{"formula": "ordered Mg0.25Cd0.75Se", "sg": "P2_1/m, monoclinic", "xc": "optPBE-vdW", "unit cell volume [Å³]": 374.5, "number of atoms in the cell": 16}
{"formula": "RuCo2Ni intermetallic", "sg": "R3m, rhombohedral", "xc": "r2SCAN", "remark": "doubtful", "unit cell volume (hexagonal axes) [Å³]": 140.4, "number of atoms in the cell": 12}
{"formula": "LaPtSi (lanthanum platinum silicide)", "sg": "I4_1md, tetragonal", "xc": "MACE-MPA-0 (machine-learned potential)", "unit cell volume [Å³]": 271.4, "number of formula units Z": 4}
{"formula": "HfLi intermetallic", "sg": "P-6m2, hexagonal", "xc": "PBE", "unit cell volume (Z = 1) [Å³]": 41.47, "volume per atom [Å³]": 20.73}